First-principles data

NaCu(CO3)(SO4) (P21) by r2SCAN+rVV10 => unit cell volume 295.0 Å³, number of atoms in the cell 22, volume per atom 13.41 Å³
epsilon-Cu3Sn (Pmmn) by PET-OMAD-S (machine-learned potential) => unit cell volume 110.4 Å³, number of formula units Z 2
VMo2B4 (Immm) by r2SCAN meta-GGA => volume of the conventional unit cell 129.4 Å³, number of atoms in the cell 14
HfSSe (C2/m) by PET-OMAD-S+D3(BJ) (machine-learned potential) => cell volume (12 atoms) 258.6 Å³
AgTe3 (R3m) by PET-MAD-S 1.6 (machine-learned potential) => cell volume V (hexagonal axes) 339.3 Å³, number of atoms in the cell 12
Rh2MnAl (P4/mmm) by r2SCAN meta-GGA => unit cell volume (4 atoms) 54.22 Å³
Ag2SiTe3 (Imm2) by r2SCAN meta-GGA => unit cell volume 365.5 Å³, number of formula units Z 2
NbVCSi (P4/mmm) by DFT (PBE) => volume of the unit cell 52.04 Å³, number of atoms in the cell 4, volume per atom 13.01 Å³
SnSiO4 (P21212) by DFT (PBEsol) => conventional cell volume 116.9 Å³, number of formula units Z 2, volume per atom 9.740 Å³
HfGeN2O (I4mm) by MS0 => unit cell volume 151.4 Å³, number of atoms in the cell 10, volume per atom 15.14 Å³
anti-CdCl2-type Cs2O (R-3m) by SevenNet-0+D3(BJ) (machine-learned potential) => volume of the conventional unit cell (hexagonal axes) 315.3 Å³, number of formula units Z 3
VTaC2 (R-3m) by r2SCAN meta-GGA => cell volume V (hexagonal axes, Z = 3) 120.9 Å³
Ga2NAs (R3m) by DFT (PBEsol) => unit cell volume (hexagonal axes, Z = 3) 204.3 Å³
TiCu3Au4 (Pmma) by r2SCAN meta-GGA => conventional cell volume (16 atoms) 241.1 Å³
Ag6Te2Se6BrCl (R3m) by HSE06 hybrid DFT => volume of the conventional unit cell (hexagonal axes) 1392 Å³, number of formula units Z 3, volume per atom 29.01 Å³
V3MoSi2 (Fmm2) by DFT (PBEsol) => conventional cell volume (Z = 4) 318.7 Å³